Crystal & Symmetry & System & Method & Remark & Result \\
\hline
HoAl3 & Pm-3m & holes & HSE & - & highest power factor over relaxation time (300 K) 0.012 ×10¹⁰ W/(m K² s); highest power factor over relaxation time (600 K) 0.0032 ×10¹⁰ W/(m K² s) \\
Pb3Zr2TiO9 & Cm & electrons as charge carriers & HSE06 + SOC & - & highest power factor over relaxation time (300 K) 7.9 ×10¹⁰ W/(m K² s); highest power factor over relaxation time (600 K) 21 ×10¹⁰ W/(m K² s); highest power factor over relaxation time (900 K) 31 ×10¹⁰ W/(m K² s) \\
silver(I) molybdate & Fd-3m & electrons as charge carriers & r2SCAN + SOC & - & highest power factor over relaxation time (with a coefficient of at least 100 microvolt per K, 300 K) 3.6 ×10¹⁰ W/(m K² s) \\
ScSe2 & C2/m & hole carriers & HSE06 + SOC & - & highest power factor over relaxation time (with a coefficient of at least 100 microvolt per K, 300 K) 14 ×10¹⁰ W/(m K² s) \\
Hf3TiO8 & P-1 & electrons as charge carriers & HSE06 + SOC & The electrons are so heavy that they may hop rather than move in bands, which the calculation assumes & highest power factor over relaxation time (300 K) 7.0 ×10¹⁰ W/(m K² s); highest power factor over relaxation time (600 K) 6.0 ×10¹⁰ W/(m K² s); highest power factor over relaxation time (900 K) 5.3 ×10¹⁰ W/(m K² s) \\
KSrNb2O6F & Immm & electrons as charge carriers & r2SCAN + SOC & - & highest power factor over relaxation time (300 K) 9.9 ×10¹⁰ W/(m K² s); highest power factor over relaxation time (600 K) 20 ×10¹⁰ W/(m K² s); highest power factor over relaxation time (900 K) 29 ×10¹⁰ W/(m K² s) \\
Ba3Al2P4 & C2/c & electrons as charge carriers & r2SCAN + SOC & - & highest power factor over relaxation time (with a coefficient of at least 100 microvolt per K, 300 K) 8.8 ×10¹⁰ W/(m K² s) \\
RbBiS2 & R-3m & electrons & r2SCAN + SOC & The undoped crystal's own electrons and holes change the coefficient by 10 μV/K or more up to 10¹⁸ per cm³ at 900 K, and the second set's often at heavier doping and lower temperature too. Those values hang on the gap, and on giving electrons and holes the same relaxation time. r2SCAN usually makes a gap too narrow. HSE06 gives these bands a gap of 1.49 eV & highest power factor over relaxation time (300 K) 4.0 ×10¹⁰ W/(m K² s); highest power factor over relaxation time (600 K) 11 ×10¹⁰ W/(m K² s); highest power factor over relaxation time (900 K) 16 ×10¹⁰ W/(m K² s) \\
Cu2Al2Se3S & C2 & electrons as charge carriers & r2SCAN + SOC & - & highest power factor over relaxation time (with a coefficient of at least 100 microvolt per K, 300 K) 1.7 ×10¹⁰ W/(m K² s); highest power factor over relaxation time (with a coefficient of at least 100 microvolt per K, 600 K) 4.7 ×10¹⁰ W/(m K² s) \\
Si3As4 & P-43m & holes & HSE06 + SOC & - & highest power factor over relaxation time (300 K) 38 ×10¹⁰ W/(m K² s); highest power factor over relaxation time (600 K) 88 ×10¹⁰ W/(m K² s); highest power factor over relaxation time (900 K) 150 ×10¹⁰ W/(m K² s) \\
HgCdSe2 & Pmn2_1 & hole carriers & HSE06 + SOC & - & highest power factor over relaxation time (300 K) 4.8 ×10¹⁰ W/(m K² s); highest power factor over relaxation time (600 K) 16 ×10¹⁰ W/(m K² s); highest power factor over relaxation time (900 K) 31 ×10¹⁰ W/(m K² s) \\
MgHg4Te5 & I-4m2 & hole carriers & r2SCAN + SOC & The undoped crystal's own electrons and holes change the coefficient by 10 μV/K or more up to 10¹⁹ per cm³ at 300 K, up to 10¹⁹ at 600 K and up to 10²⁰ at 900 K, and the second set's often at heavier doping and lower temperature too. Those values, of which some even have their sign reversed, hang on the gap, and on giving electrons and holes the same relaxation time. r2SCAN can close a real gap. HSE06 gives these bands a gap of 0.22 eV & highest power factor over relaxation time (with a coefficient of at least 100 microvolt per K, 600 K) 9.9 ×10¹⁰ W/(m K² s) \\
cubic PbZrO3 & Pm-3m & electrons & r2SCAN + SOC & - & highest power factor over relaxation time (300 K) 7.3 ×10¹⁰ W/(m K² s); highest power factor over relaxation time (600 K) 20 ×10¹⁰ W/(m K² s); highest power factor over relaxation time (900 K) 35 ×10¹⁰ W/(m K² s) \\
Ba2V2O7 & P-1 & electrons & HSE06 + SOC & The electrons are so heavy that they may hop rather than move in bands, which the calculation assumes & highest power factor over relaxation time (300 K) 0.82 ×10¹⁰ W/(m K² s); highest power factor over relaxation time (600 K) 1.1 ×10¹⁰ W/(m K² s); highest power factor over relaxation time (900 K) 1.4 ×10¹⁰ W/(m K² s) \\
Ca3Te2Se & Immm & hole carriers & r2SCAN + SOC & - & highest power factor over relaxation time (300 K) 3.8 ×10¹⁰ W/(m K² s); highest power factor over relaxation time (600 K) 12 ×10¹⁰ W/(m K² s); highest power factor over relaxation time (900 K) 23 ×10¹⁰ W/(m K² s) \\
Li6O(PO4)Cl & F-43m & electrons as charge carriers & r2SCAN + SOC & - & highest power factor over relaxation time (300 K) 3.2 ×10¹⁰ W/(m K² s); highest power factor over relaxation time (600 K) 8.7 ×10¹⁰ W/(m K² s); highest power factor over relaxation time (900 K) 16 ×10¹⁰ W/(m K² s) \\
pyrargyrite (Ag3SbS3) & R3c & holes & r2SCAN + SOC & - & highest power factor over relaxation time (300 K) 3.2 ×10¹⁰ W/(m K² s); highest power factor over relaxation time (600 K) 8.6 ×10¹⁰ W/(m K² s); highest power factor over relaxation time (900 K) 15 ×10¹⁰ W/(m K² s) \\
zinc tin phosphide & P-4m2 & electrons as charge carriers & HSE06 + SOC & - & highest power factor over relaxation time (300 K) 5.2 ×10¹⁰ W/(m K² s); highest power factor over relaxation time (600 K) 21 ×10¹⁰ W/(m K² s); highest power factor over relaxation time (900 K) 50 ×10¹⁰ W/(m K² s) \\
lead chlorobromide & Pnma & hole carriers & r2SCAN + SOC & - & highest power factor over relaxation time (300 K) 16 ×10¹⁰ W/(m K² s); highest power factor over relaxation time (600 K) 25 ×10¹⁰ W/(m K² s); highest power factor over relaxation time (900 K) 26 ×10¹⁰ W/(m K² s) \\
NaLi3(NH2)4 & I-4 & electrons & HSE06 + SOC & - & highest power factor over relaxation time (300 K) 3.1 ×10¹⁰ W/(m K² s); highest power factor over relaxation time (600 K) 8.5 ×10¹⁰ W/(m K² s); highest power factor over relaxation time (900 K) 15 ×10¹⁰ W/(m K² s) \\
M′-type samarium tantalate & - & hole carriers & r2SCAN + SOC & - & highest power factor over relaxation time (300 K) 7.0 ×10¹⁰ W/(m K² s); highest power factor over relaxation time (600 K) 21 ×10¹⁰ W/(m K² s); highest power factor over relaxation time (900 K) 32 ×10¹⁰ W/(m K² s) \\
zinc titanium nitride & I-42d & hole carriers & r2SCAN + SOC & - & highest power factor over relaxation time (with a coefficient of at least 100 microvolt per K, 300 K) 19 ×10¹⁰ W/(m K² s) \\
MgCdS2 & R3m & hole carriers & r2SCAN + SOC & - & highest power factor over relaxation time (300 K) 14 ×10¹⁰ W/(m K² s); highest power factor over relaxation time (600 K) 32 ×10¹⁰ W/(m K² s); highest power factor over relaxation time (900 K) 54 ×10¹⁰ W/(m K² s) \\
magnesium nitride & R-3c & electrons as charge carriers & HSE06 + SOC & - & highest power factor over relaxation time (300 K) 1.9 ×10¹⁰ W/(m K² s); highest power factor over relaxation time (600 K) 5.2 ×10¹⁰ W/(m K² s); highest power factor over relaxation time (900 K) 9.4 ×10¹⁰ W/(m K² s) \\